compound, symmetry, method, result
Y6CrSi2S14, "P1, No. 1", r2SCAN, effective electron mass at 4° to the a* axis 2.1 m_e; m_e* at 9° from b 3.9 m_e; m_e* (10° from c*) 8.3 m_e
rubidium gadolinium thulium sulfide (Rb2GdTmS4), "P-3m1, No. 164", r²SCAN+rVV10, electron effective mass in the ab plane 0.63 m_e; conduction-band effective mass along c 0.84 m_e
magnesium aluminum selenide (Mg2Al2Se5), "P-3m1, No. 164", r²SCAN+rVV10, electron effective mass in the ab plane 0.18 m_e; conduction-band effective mass along c 0.40 m_e
magnesium vanadium oxide (MgV2O4), "C2/c, No. 15", r²SCAN+U, electron effective mass in a direction tilted 13 degrees from the a axis 7.8 m_e; electron effective mass along b 10 m_e; m_e* (13° from c*) 38 m_e
NaBiWO4(SeO4), I-4, r2SCAN, electron effective mass in the ab plane 0.96 m_e; conduction-band effective mass along c 7.3 m_e
Ga(PHS3)(SH), "P1, No. 1", r²SCAN+rVV10, electron effective mass m_e* at 7° to [1−10] 1.7 m_e; electron effective mass m_e* at 16° to [11−1] 2.3 m_e; electron effective mass m_e* at 22° to [101] 6.1 m_e
bismuth scandium ruthenium oxide (BiSc2RuO8), "Cmmm, No. 65", r2SCAN, m_e*[100] 3.2 m_e; electron effective mass along b 3.8 m_e; conduction-band effective mass along c 24 m_e
calcium molybdenum fluoride (CaMoF6), "C2/m, No. 12", r²SCAN+U, electron effective mass along b 3.5 m_e; conduction-band effective mass along c 4.8 m_e